Bi₂FeLu₆ in P6̄2m / r²SCAN+rVV10 / mean ε2 of the transitions between bands from 800 to 2500 nm: 27.0 / mean absorption of a small sphere in water from 700 to 1350 nm: 6.2 μm² per μm³ / mean absorption of a small sphere in water from 400 to 700 nm: 14.2 μm² per μm³